First-principles data

1. Ag₄SnGe₃P₄H₁₂I₈Br₄ [P1, triclinic]: HSE06 hybrid DFT conventional cell volume (36 atoms) 1028 Å³
2. Sr2Ga2Al [Immm]: HSE06 hybrid DFT conventional cell volume (Z = 2) 283.8 Å³
3. IrPtSi₂ [P2₁/m, monoclinic]: PET-MAD-S 1.6 (machine-learned potential) conventional cell volume (8 atoms) 117.9 Å³
4. NiSnO₂ [P6₃/mmc, hexagonal]: r2SCAN meta-GGA (remark: not the ground state) conventional cell volume 100.5 Å³, number of atoms in the cell 8
5. R8 Ge [R-3, rhombohedral]: DFT (PBE) conventional cell volume (hexagonal axes, 24 atoms) 518.1 Å³, volume per atom 21.59 Å³
6. Ba₂CdBi₂ [Cmc2₁, orthorhombic]: HSE06 hybrid DFT conventional cell volume (Z = 4) 804.5 Å³, volume per atom 40.23 Å³
7. ZrCu2Si2 [Fmmm]: HSE06 hybrid DFT conventional cell volume (20 atoms) 286.8 Å³
8. VMoPd [P4/nmm, tetragonal]: r2SCAN meta-GGA conventional cell volume 87.61 Å³, number of atoms in the cell 6
9. ThCu3Al2 [Cmmm]: r2SCAN meta-GGA conventional cell volume 196.8 Å³, number of formula units Z 2
10. CdAl2Se4 [Fd-3m]: r²SCAN+rVV10 conventional cell volume (Z = 8) 1269 Å³
11. InAlSe₃ [P6₃/mmc, hexagonal]: DFT (PBEsol) conventional cell volume (Z = 2) 245.5 Å³
12. PbSn4Te5 [I4/m]: r2SCAN meta-GGA conventional cell volume 652.9 Å³, number of formula units Z 2
13. CsGdF₄ [Cmcm, orthorhombic]: r2SCAN meta-GGA conventional cell volume (Z = 4) 556.3 Å³, volume per atom 23.18 Å³
14. BiO₂ [Pna2₁, orthorhombic]: r²SCAN+rVV10 conventional cell volume 348.2 Å³, number of atoms in the cell 24
15. Mg₂Zn₂S₃Se [R3m, rhombohedral]: PET-OMAD-S (machine-learned potential) conventional cell volume (hexagonal axes) 519.1 Å³, number of formula units Z 3, volume per atom 21.63 Å³
16. rock-salt GeSe: DFT (PBEsol) conventional cell volume 171.4 Å³, number of atoms in the cell 8, volume per atom 21.42 Å³
17. BaSr₃Hg₄In₄ [Pm, monoclinic]: r²SCAN+SOC conventional cell volume (12 atoms) 352.1 Å³
18. chalcopyrite ZnSnAs₂ [I-42d, tetragonal]: r²SCANh conventional cell volume (Z = 4) 402.4 Å³, volume per atom 25.15 Å³
19. Cs₂Mg₂Br₂ClI₃ [Pm, monoclinic]: DFT (PBEsol) conventional cell volume 358.1 Å³, number of formula units Z 1, volume per atom 35.81 Å³
20. Ca₉Cu₂Zn₄O₁₄ [C2/m, monoclinic]: HSE06 hybrid DFT conventional cell volume 782.4 Å³, number of formula units Z 2, volume per atom 13.49 Å³
21. CuIn₃As₂S₂ [P-4m2, tetragonal]: r2SCAN meta-GGA conventional cell volume 197.9 Å³, number of formula units Z 1
22. ZrCoCuIn [F-43m, cubic]: r2SCAN meta-GGA conventional cell volume 257.8 Å³, number of atoms in the cell 16, volume per atom 16.11 Å³
23. CsAsTe₂ [P2₁/c, monoclinic]: r²SCAN+rVV10 conventional cell volume 611.8 Å³, number of formula units Z 4
24. VSi₂I₆ [C2/m, monoclinic]: DFT-LDA conventional cell volume (Z = 2) 569.7 Å³
25. Y₃Al₅O₁₂ garnet: SevenNet-0 (machine-learned potential) conventional cell volume (Z = 8) 1784 Å³, volume per atom 11.15 Å³
26. Mg₂NF [Fd-3m, cubic]: r2SCAN meta-GGA conventional cell volume 700.3 Å³, number of atoms in the cell 64
27. Pd₂₁Sn₂P₆ [Fm-3m, cubic]: r2SCAN meta-GGA conventional cell volume (116 atoms) 1753 Å³, volume per atom 15.11 Å³
28. V₃W₂ [C2/m, monoclinic]: BEEF-vdW conventional cell volume 290.9 Å³, number of atoms in the cell 20
29. TaN [P63/mmc]: DFT (PBEsol) conventional cell volume (Z = 2) 41.86 Å³
30. Cr3PtN [P-4m2]: SevenNet-l3i5 (machine-learned potential) (remark: doubtful) conventional cell volume (5 atoms) 56.71 Å³
31. monoclinic BaBiO3 [C2/m]: r2SCAN meta-GGA conventional cell volume (20 atoms) 331.4 Å³
32. ScNb₂Pt₉ [P4/mmm, tetragonal]: r2SCAN meta-GGA conventional cell volume (Z = 1) 188.6 Å³